Computed values

With DFT-r2SCAN, we obtain for Hf$_{5}$Rh$_{6}$Pd (Immm) an average Bader charge of Hf of 1.70 e, an average Bader charge of Rh of -1.31 e and an average Bader charge of Pd of -0.63 e. With DFT-r2SCAN, we obtain for Zr$_{2}$Pt$_{3}$Au$_{3}$ (R32) an average Bader charge of Zr of 1.90 e, an average Bader charge of Pt of -0.80 e and an average Bader charge of Au of -0.47 e. Calculations on Pd$_{5}$Zn$_{3}$ (Pbam) with DFT-r2SCAN yield an average Bader charge of Pd of -0.31 e and an average Bader charge of Zn of 0.52 e. With DFT-r2SCAN, we obtain for MnInAlS$_{4}$ (Imma) an average Bader charge of Mn of 1.31 e, an average Bader charge of In of 1.48 e, an average Bader charge of Al of 2.33 e and an average Bader charge of S of -1.28 e. Calculations on Fe$_{3}$(AsO$_{4}$)$_{2}$(O$_{2}$)$_{4}$ (P1) with r2SCAN+U yield an average Bader charge of Fe of 1.88 e, an average Bader charge of As of 2.87 e and an average Bader charge of O of -0.71 e. Calculations on Sc2Po3 (C2/m) with r2SCAN+rVV10 yield an average Bader charge of Sc of 1.62 e and an average Bader charge of Po of -1.08 e. Calculations on Ca6MgAg (I4/mmm) with DFT-r2SCAN yield an average Bader charge of Ca of 0.66 e, an average Bader charge of Mg of -1.91 e and an average Bader charge of Ag of -2.07 e. With DFT-r2SCAN, we obtain for TiPd$_{14}$Sn (P4/mmm) an average Bader charge of Ti of 1.61 e, an average Bader charge of Pd of -0.18 e and an average Bader charge of Sn of 0.94 e. Calculations on Ca$_{2}$Cu$_{3}$AgSb$_{4}$ (P-4m2) with DFT-r2SCAN yield an average Bader charge of Ca of 1.46 e, an average Bader charge of Cu of -0.14 e, an average Bader charge of Ag of -0.24 e and an average Bader charge of Sb of -0.57 e. Calculations on kalicinite (potassium hydrogen carbonate) with r2SCAN+rVV10 yield an average Bader charge of K of 0.88 e, an average Bader charge of H of 0.65 e, an average Bader charge of C of 2.35 e and an average Bader charge of O of -1.30 e. Calculations on Ti$_{6}$CrBi$_{2}$ (P-62m) with DFT-r2SCAN yield an average Bader charge of Ti of 0.88 e, an average Bader charge of Cr of -2.11 e and an average Bader charge of Bi of -1.60 e. Calculations on La$_{4}$S$_{2}$Br$_{3}$ (P-3m1) with r2SCAN+rVV10 yield an average Bader charge of La of 1.47 e, an average Bader charge of S of -1.71 e and an average Bader charge of Br of -0.82 e.